Calculated properties

compound; space group; case; functional; average DOS within approximately ±0.4 eV of the Fermi level [states/eV per atom]
ZrSc₄O; P1̄, no. 2; neutral scandium vacancy (VSc) (14-fold site), 36-atom supercell; GGA-PBEsol; 1.146
Cu₂YLa; P4/mmm, no. 123; neutral yttrium vacancy (VY), 32-atom supercell; r²SCAN; 0.782
Ga₃PtZr₄; Pmm2, no. 25; -; GGA-PBEsol; 0.715
TiF; -; Br substituting for F in a sheet, 1 in 18; GGA-PBEsol; 0.406